| compound | symmetry | system | lab value | method | remark | result |
|---|---|---|---|---|---|---|
| MgNiCm2O6 | R-3 | - | - | r²SCAN+U | - | cell volume per atom 11.1 Å³/atom |
| MnFeCoNi | I-4m2 | - | MnFeCoNi (Fm-3m): Poisson's ratio = 0.22 (polycrystal) | MACE-MPA-0 (machine-learned potential) | - | elastic constant C44 124.3 GPa; Voigt-Reuss-Hill Poisson ratio ν_VRH 0.253; speed of sound (longitudinal, polycrystalline) 5.260 km s⁻¹; transverse acoustic velocity vT in polycrystalline form 3.025 km s⁻¹; Debye characteristic temperature from elastic data 443.5 K |
| Na2W2O7 | C2 | - | - | r²SCANh | - | net spin moment 0.00 μB/atom |
| ZnGeSe2 | P3m1 | holes | - | r²SCAN + spin-orbit coupling | - | highest power factor normalised by the relaxation time at 300 K with a Seebeck coefficient of magnitude no less than 100 microvolts per K 12 ×10¹⁰ W/(m K² s) |
| eta-Fe5Si3 | - | substitutional copper impurity at the silicon site (CuSi), 1 in 12 | - | hybrid DFT (HSE06) | - | ΔE_sub 0.65 eV |
| ScIn3S6 | R3 | - | - | r²SCANh | - | formation energy from the elements -1.12 eV atom⁻¹ |
| orthorhombic V3B4 (110)/trirutile MgTa2O6 (100) interface | - | - | - | r²SCAN+rVV10 with HSE06 band edges | this method failed a lab check: a barrier's change between two metals on one substrate | electron injection barrier 1.07 eV; hole injection barrier 3.37 eV |
| KZnSbS3 | P21/m | - | - | r²SCAN+rVV10 | - | electron effective mass m* 0.75 m0 |